Calculated properties

r²SCAN+rVV10 gives C14H18I2N2 in P2_1/c, No. 14 a formation energy relative to the convex hull of 167 meV per atom, a cohesive energy (E_coh) of 4.60 eV per atom, a mass density of 1.98 g/cc and a formation energy with SOC of -0.088 eV per atom.

DFT-r2SCAN gives stannite CoCu2GeS4 a Pugh's ratio B/G of 2.22, a longitudinal speed of sound of 5.50 km/s, a shear wave velocity of 2.92 km/s, a Debye sound velocity vD of 3.26 km/s, a θ_Debye of 369 K and a minimum lattice thermal conductivity of 0.91 W/m-K.

DFT-HSE06 predicts that the (101) face of SnMg2SiP4 in I-4, No. 82 (terminated by a half-occupied layer of P over Mg, from the bulk band edges) has an E_vac − E_CBM of 3.2 eV.

r²SCAN+U+rVV10 predicts that MnPbCaBr6 in P-31c, No. 163 has a formation energy relative to the convex hull of 31 meV per atom, a mass density of 4.58 g/cc and a formation energy with SOC of -1.472 eV per atom.

DFT-r2SCAN gives Nb6HfBaK3Rb3O21 in P1, No. 1 a hydrostatic charge constant (dh) of 25.1 pC/N, a largest shear component of the piezoelectric tensor dij of 394.3 pC/N and a max. thickness-shear k² of 83.2 %.

DFT-r2SCAN gives Ta2MgO6 in Pbcn, No. 60 an ω_max of 914 cm⁻¹, a mean phonon frequency of 392 cm⁻¹, a Debye temperature from the mean phonon frequency of 753 K, a widest phononic band gap of 0 cm⁻¹, a zero-point energy of 73.0 meV per atom and an isochoric specific heat capacity (298 K) of 0.342 J g⁻¹ K⁻¹.

DFT-PBEsol gives the (010) face of Al2Au4Sr3 in C2/m, No. 12 (9.1 Å film) a density of states N(E) averaged over approximately EF ± 0.2 eV of 0.575 states/eV per atom.

DFT-r2SCAN gives InIrSc2 in P4/mmm, No. 123 a mean atomic volume of 20 Å³/atom.